{"formula": "orthorhombic Sr4PdCu3", "sg": "Pmm2", "xc": "r²SCAN", "unit cell volume [Å³]": 224.5, "number of formula units Z": 1, "volume per atom [Å³]": 28.06}
{"formula": "Ta6Nb5Sb", "sg": "Immm", "xc": "r²SCAN", "unit cell volume [Å³]": 437.8, "number of formula units Z": 2}
{"formula": "tetragonal Pb4Sb2O", "sg": "I4/mmm", "xc": "PBEsol", "unit cell volume (Z = 2) [Å³]": 394.0, "volume per atom [Å³]": 28.14}
{"formula": "monoclinic C8H10CdClN5O2S2", "sg": "P21", "xc": "r2SCAN+rVV10", "unit cell volume (Z = 2) [Å³]": 626.4}
{"formula": "monoclinic Ca7(CN2)3F8", "sg": "P21/m", "xc": "r2SCANh", "unit cell volume (48 atoms) [Å³]": 670.6}
{"formula": "trigonal Pt2Ga2Ge", "sg": "P-3m1", "xc": "r²SCAN", "unit cell volume [Å³]": 83.80, "number of formula units Z": 1}
{"formula": "monoclinic NaDy2NbO6", "sg": "P21/c", "xc": "r2SCAN+rVV10", "unit cell volume [Å³]": 248.4, "number of atoms in the cell": 20}
{"formula": "InTi3Bi5", "sg": "P6/mmm", "xc": "PET-OMat-S (machine-learned potential)", "unit cell volume (Z = 1) [Å³]": 255.8}
{"formula": "tetragonal cuprous mercuric iodide", "sg": "P-42m", "xc": "r2SCAN+rVV10", "unit cell volume (Z = 1) [Å³]": 227.0}
{"formula": "tetragonal CuHg2GaTe4", "sg": "I-4", "xc": "r²SCAN", "unit cell volume [Å³]": 497.4, "number of formula units Z": 2}
{"formula": "triclinic AgAuCd2Ga2Te6", "sg": "P1", "xc": "SOGGA", "unit cell volume (Z = 1) [Å³]": 369.7}
{"formula": "hexagonal BaCdSi", "sg": "P63/mmc", "xc": "r²SCAN", "unit cell volume (Z = 2) [Å³]": 179.3}